Y₂Au₂Te (Amm2)
functional: DFT-HSE06
volume of the unit cell (10 atoms): 267.2 Å³

Sr₂ZrHfO₆ (P2₁/c)
functional: DFT-r2SCAN
volume of the unit cell: 275.0 Å³
number of atoms in the cell: 20
volume per atom: 13.75 Å³

BeCu2PbTe4 (I-4)
functional: PET-OMat-S (machine-learned potential)
volume of the unit cell: 452.7 Å³
number of formula units Z: 2

SnSiO4 (P21)
functional: DFT-PBE
volume of the unit cell (12 atoms): 199.6 Å³

Ti₅NbSn₂ (I4/mmm)
functional: DFT-r2SCAN
volume of the unit cell: 288.2 Å³
number of formula units Z: 2

VSi₁₉CN₂₉H₁₀ (P1)
functional: DFT-r2SCAN
volume of the unit cell (60 atoms): 609.6 Å³

Ga2TaO3 (P-1)
functional: DFT-r2SCAN
volume of the unit cell (Z = 8): 701.3 Å³

IrPtNi2Si2 (P4mm)
functional: SevenNet-l3i5 (machine-learned potential)
volume of the unit cell (6 atoms): 76.74 Å³